DFT results

At the r2SCAN meta-GGA level, triclinic lutetium platinum silicide Lu2Pt3Si in P-1 shows a calculated density of 14.51 g cm⁻³, a signed distance to the hull of all other phases (positive above) of 53 meV atom⁻¹, a cohesive energy of the solid of 6.31 eV/atom and a density of states at the Fermi energy of 0.40 per eV per atom. At the r2SCAN+rVV10 level, hexagonal barium molybdenum arsenide BaMo2As2 in P-6m2 shows a calculated density of 6.09 g cm⁻³, a signed distance to the hull of all other phases (positive above) of 65 meV atom⁻¹, a cohesive energy of the solid of 4.72 eV/atom and a density of states at the Fermi energy of 0.43 per eV per atom. According to r2SCAN meta-GGA, rhombohedral lutetium oxide Lu2O3 in R-3c has a calculated density of 9.72 g cm⁻³ and a cohesive energy of the solid of 7.25 eV/atom. Measurements on Lu2O3 (cubic, Ia-3) find a density of 9.41 g/cm³ (298 K). At the DFT (PBE) level, monoclinic FeBaON in P21 shows a calculated density of 5.06 g cm⁻³, a signed distance to the hull of all other phases (positive above) of 170 meV atom⁻¹ and a cohesive energy of the solid of 4.95 eV/atom.